First-principles data

We ran PET-OMat-S (machine-learned potential) on Nb3Au2 in I4/mmm (uniaxial [100] strain of +3%) and found that its minimum optical phonon frequency ω_min at the Γ point (imaginary modes negative) is 79.10 cm^-1.
We ran r2SCAN+D3(BJ) on A-type Y2O3 ([0001], [11-20] shear strain component = +5.4%) and found that its minimum optical phonon frequency ω_min at the Γ point (imaginary modes negative) is 140.9 cm^-1, its ε∞ (isotropic average) is 4.122 and its polarization-averaged long-wavelength refractive index is 2.030. When unstrained Y2O3 (Ia-3) is measured, the electronic permittivity is 3.72 (square of refractive index). When unstrained Y2O3 (cubic, Ia-3) is measured, the refractive index is 1.859 (ceramic, at 4000 nm).
When SrMgAl3 in I-4m2 is calculated with HISS, the minimum optical phonon frequency ω_min at the Γ point (imaginary modes negative) is 121.2 cm^-1.
When ZrVSe2Te2 in P2/m (on the lattice of ZrHfSe2Te2) is calculated with r2SCAN+rVV10, the minimum optical phonon frequency ω_min at the Γ point (imaginary modes negative) is 73.91 cm^-1.
When 2H-ScCuO2 in P63/mmc (-1% uniaxial strain along [0001]) is calculated with PBEsol, the minimum optical phonon frequency ω_min at the Γ point (imaginary modes negative) is 44.86 cm^-1, the ε∞ (isotropic average) is 6.097, the polarization-averaged long-wavelength refractive index is 2.469 and the extraordinary minus ordinary refractive index is -0.172.
When PdNi2Al in P4/mmm (at p = 2.5 GPa) is calculated with PBEsol, the minimum optical phonon frequency ω_min at the Γ point (imaginary modes negative) is 159.1 cm^-1.
We ran PBEsol on WCuAl in P3112 and found that its minimum optical phonon frequency ω_min at the Γ point (imaginary modes negative) is 40.55 cm^-1.
We ran PBEsol+SOC on CsPbCO3F in P-6m2 ((0001) plane strained biaxially by +1%) and found that its minimum optical phonon frequency ω_min at the Γ point (imaginary modes negative) is -64.82 cm^-1.
When Ta4Nb3Ti in P4/mmm is calculated with PBEsol, the minimum optical phonon frequency ω_min at the Γ point (imaginary modes negative) is 39.52 cm^-1.
When LiTlCl2 in Cmcm (lattice parameters set to LiTlBr2 values) is calculated with PBEsol, the minimum optical phonon frequency ω_min at the Γ point (imaginary modes negative) is -35.37 cm^-1, the ε∞ (isotropic average) is 3.390 and the polarization-averaged long-wavelength refractive index is 1.841.
When Ba2LuAsO6 in Fm-3m is calculated with r2SCAN, the minimum optical phonon frequency ω_min at the Γ point (imaginary modes negative) is 127.5 cm^-1, the ε∞ (isotropic average) is 4.209, the polarization-averaged long-wavelength refractive index is 2.052 and the extraordinary minus ordinary refractive index is 0.000.
When chalcopyrite CuBSe2 in I-42d ((001) plane strained biaxially by +0.5%) is calculated with PBEsol, the minimum optical phonon frequency ω_min at the Γ point (imaginary modes negative) is 73.98 cm^-1, the ε∞ (isotropic average) is 9.935 and the polarization-averaged long-wavelength refractive index is 3.152.
When Lu2AlSi2 in Immm is calculated with r2SCAN, the minimum optical phonon frequency ω_min at the Γ point (imaginary modes negative) is 101.0 cm^-1.
When Li2TlBiO4 in I-42m is calculated with GAM (remark: doubtful: it relaxed to a cell whose proportions differ from the given one's by over 8%), the minimum optical phonon frequency ω_min at the Γ point (imaginary modes negative) is 81.43 cm^-1, the ε∞ (isotropic average) is 6.307, the polarization-averaged long-wavelength refractive index is 2.511 and the extraordinary minus ordinary refractive index is -0.377.
When La2NiCu in Amm2 is calculated with HSE06, the minimum optical phonon frequency ω_min at the Γ point (imaginary modes negative) is 65.58 cm^-1.
We ran PBEsol on Ir2InSn in P4/mmm and found that its minimum optical phonon frequency ω_min at the Γ point (imaginary modes negative) is 56.72 cm^-1, its phonon resistivity ρph perpendicular to c at T = 300 K is 13.95 micro-ohm cm, its phonon-limited resistivity along the c axis at 300 K is 7.149 micro-ohm cm, its electron-phonon mass enhancement parameter λ is 0.365 and its electronic MFP λe (T = 300 K) is 13.52 nm.
When Cu2GaAlO4 in Pmma is calculated with PET-OMAD-S (machine-learned potential), the minimum optical phonon frequency ω_min at the Γ point (imaginary modes negative) is 57.63 cm^-1, the orientation-averaged phonon thermal conductivity at 300 K is 18.97 W/(m K) and the average lattice thermal conductivity of the isotopically pure crystal at 300 K is 19.21 W/(m K).
When BeHg4S5 in I-4 is calculated with HSE06, the minimum optical phonon frequency ω_min at the Γ point (imaginary modes negative) is 32.91 cm^-1.
When Ga2In2TeS3Se2 in P1 is calculated with MACE-MPA-0 (machine-learned potential), the minimum optical phonon frequency ω_min at the Γ point (imaginary modes negative) is 44.89 cm^-1.
We ran rVV10 on SbO2F in Cc and found that its minimum optical phonon frequency ω_min at the Γ point (imaginary modes negative) is 151.8 cm^-1.
We ran PET-MAD-S 1.6+D3(BJ) (machine-learned potential) on Xe in P63/mmc (at p = 3 GPa) and found that its minimum optical phonon frequency ω_min at the Γ point (imaginary modes negative) is 40.02 cm^-1.
We ran HSE06 on TaPtZn2 in P4mm and found that its minimum optical phonon frequency ω_min at the Γ point (imaginary modes negative) is 101.2 cm^-1.
We ran MACE-MPA-0 (machine-learned potential) on ordered AlAs0.4Sb0.6 in R-3m and found that its minimum optical phonon frequency ω_min at the Γ point (imaginary modes negative) is 47.06 cm^-1.
When MoO2I2 in C2/c is calculated with rVV10, the minimum optical phonon frequency ω_min at the Γ point (imaginary modes negative) is 40.19 cm^-1.